Calculated properties

Q: What does SCAN give for cubic VFe$_{3}$ (space group Pm$\bar{3}$m, No. 221) (remark: doubtful)?
A: The conventional cell volume (4 atoms) is 47.32 Å³ and the volume per atom is 11.83 Å³.

Q: What does r2SCAN give for Fe2MoO4 (space group Cm)?
A: The conventional cell volume is 308.0 Å³ and the number of formula units Z is 4.

Task: estimate the PBE result for CuIr (space group P4/mmm).
Answer: conventional cell volume (2 atoms) 26.90 Å³

Task: estimate the r²SCANh result for orthorhombic ZnAlAsS (space group Pca2$_{1}$, No. 29).
Answer: conventional cell volume (16 atoms) 338.2 Å³

Q: What does MACE-MPA-0 (machine-learned potential) give for rhombohedral BAlPSb (space group R3m, No. 160)?
A: The conventional cell volume (hexagonal axes) is 239.6 Å³, the number of formula units Z is 3 and the volume per atom is 19.96 Å³.

Q: What does r²SCAN+U give for Li4 Mo1 O6 Ti1 (space group C2)?
A: The conventional cell volume (24 atoms) is 220.1 Å³.

Q: What does PET-MAD-S 1.6 (machine-learned potential) give for rhombohedral InGaPAs (space group R3m, No. 160)?
A: The conventional cell volume (hexagonal axes, 12 atoms) is 291.3 Å³.

Q: What does r2SCAN give for CsSnIBr$_{2}$ perovskite (space group P4/mmm, No. 123)?
A: The conventional cell volume is 213.9 Å³ and the number of atoms in the cell is 5.

Q: What does r2SCAN give for monoclinic AlSbO$_{4}$ (space group C2/m, No. 12)?
A: The conventional cell volume is 282.0 Å³, the number of formula units Z is 4 and the volume per atom is 11.75 Å³.

Q: What does r2SCAN give for Mn3FeGe3 (space group Pm)?
A: The conventional cell volume is 1082 Å³ and the number of formula units Z is 11.

Task: estimate the PBEsol result for Sc2In2GaN5 (space group R-3m).
Answer: conventional cell volume (hexagonal axes) 340.4 Å³ and number of formula units Z 3

Task: estimate the MACE-MPA-0 (machine-learned potential) result for Mg2Sc (space group P63/mmc).
Answer: conventional cell volume (Z = 2) 141.4 Å³

Task: estimate the PET-OMat-S (machine-learned potential) result for orthorhombic La2CoO4 (space group Cmce).
Answer: conventional cell volume (28 atoms) 394.6 Å³

Task: estimate the PBEsol result for rhombohedral Cd$_{3}$In (space group R$\bar{3}$m, No. 166) (remark: doubtful: it relaxed to a cell whose proportions differ from the given one's by over 8%).
Answer: conventional cell volume (hexagonal axes) 264.0 Å³ and number of atoms in the cell 12

Q: What does PBEsol give for monoclinic PbSi$_{5}$N$_{8}$ (space group Pm, No. 6)?
A: The conventional cell volume is 159.6 Å³ and the number of atoms in the cell is 14.

Q: What does PET-MAD-S 1.6 (machine-learned potential) give for trigonal ZrSi$_{3}$C$_{2}$Ge$_{2}$ (space group P3m1, No. 156)?
A: The conventional cell volume is 119.5 Å³ and the number of formula units Z is 1.